Calculated properties

With r2SCAN, we obtain for Rb2KZrOF5 (I4mm) a distance to the convex hull of 32 meV/atom, a cohesive energy of 4.88 eV/atom and a density ρ of 3.57 g/cc.
With r2SCAN with spin–orbit coupling, we obtain for monoclinic Rb2SrSn2S4 (C2/m) a valence-band spin-splitting energy of 0.00 meV, a VB spin-splitting coefficient α of 0.00 eV Å, a conduction band spin-splitting energy of 0.00 meV and a conduction band spin splitting parameter α_c of 0.00 eV Å.
With r2SCAN+rVV10, we obtain for orthorhombic K2CaPbSb2 (Ibam) a magnitude of the Sb quadrupole coupling constant of 241 MHz and a highest ν_NQR(Sb) of 64.0 MHz.
Calculations on orthorhombic La5CoBi2 (Pbam) with r2SCAN+rVV10 yield an imaginary part of the dielectric constant due to interband transitions at 0.5 eV of 57, an imaginary part of the dielectric constant due to interband transitions at 0.75 eV of 38, an imaginary part of the dielectric constant due to interband transitions at 1 eV of 28, an imaginary part of the dielectric constant due to interband transitions at 1.25 eV of 16, an imaginary part of the dielectric constant due to interband transitions at 1.5 eV of 12 and an imaginary part of the dielectric constant due to interband transitions at 2 eV of 15.
Calculations on rhombohedral V6Zn (R-3) with r2SCAN with spin–orbit coupling yield a local orbital moment on V for spin quantisation along the c axis of -0.010 Bohr magnetons and an orbital moment μ_L of V for spins parallel to the a axis of -0.010 Bohr magnetons.
Calculations on electrons in monoclinic SrSnGeO5 (C2/c) with r2SCAN with spin–orbit coupling yield a thermoelectric power at 300 K and a carrier density of 1e+18 cm⁻³ of -359 uV/K, a thermoelectric power at 300 K and a carrier density of 1e+19 cm⁻³ of -173 uV/K and a thermoelectric power at 300 K and a carrier density of 1e+20 cm⁻³ of -50 uV/K.
With r2SCAN, we obtain for orthorhombic Pt6CuAl5 (Immm) a NN Pt–Al separation of 2.58 Å and a NN Cu–Al separation of 2.71 Å.
With HSE06 with spin–orbit coupling, we obtain for electrons in CuPtGaO4 (Imma) a max. power factor/τ (T = 300 K) of 11 ×10¹⁰ W/(m K² s), a max. power factor/τ (T = 600 K) of 31 ×10¹⁰ W/(m K² s) and a max. power factor/τ (T = 900 K) of 48 ×10¹⁰ W/(m K² s).